Simulation summary

DFT-r2SCAN gives Sr2AlSi (Amm2) a mean Bader charge (Sr) of 1.30 e, a mean Bader charge (Al) of -0.28 e and a mean Bader charge (Si) of -2.33 e. DFT-r2SCAN gives the 119Sn Mössbauer effect in Sn2NiSr (R-3m, no. 166) an isomer shift against CaSnO3 or SnO2 (Sn) of 1.93 mm/s, a quadrupole splitting (Sn) of -0.07 mm/s, a field gradient Vzz (Sn) of 0.87 ×10²¹ V/m² and a field gradient's asymmetry (Sn) of 0.00. r²SCAN shifted to the HSE06 gap gives Mo2BiRbO8 (P21/c, no. 14) a refractive index at long wavelengths of 2.12, an electronic permittivity of 4.51, a refractive index at 589 nm of 2.20, a birefringence at long wavelengths of 0.062, a birefringence at 589 nm of 0.080 and a Abbe number of 21. DFT-r2SCAN predicts that GaZn2Ti (P4/mmm, no. 123) has a unscreened plasma energy of free electrons of 4.78 eV, a least unscreened plasma energy over polarisations of 4.37 eV, a lowest plasmon of 14.85 eV, a sunlight absorbed by an opaque piece of 49 %, a daylight through a 10 nm film of 24 % and a width of hyperbolic range of 0.00 eV.